crystal  space group  method  remark  magnetic moment per formula unit [μB]
monoclinic VTiNb2S5O3  Cm, #8  AM05  another spin order may be lower  1.98
Zr2TiAgO  P4/mmm  r²SCAN  -  0.00
rhombohedral FeCr3Ta2  R-3m, #166  LDA  -  0.00
cubic NaBrO3  P2_13, #198  r²SCAN+rVV10  -  0.00
triclinic AlGaPt7Sr7F48  P1, #1  r²SCAN0  -  0.00
orthorhombic S4O4  Immm, #71  r²SCAN+rVV10  -  0.00
trigonal Bi3Pt2Te  P-3m1, #164  r²SCAN+rVV10  -  0.00
cubic V6GeSi  Pm-3, #200  r²SCAN  the magnetic order is undecided  1.4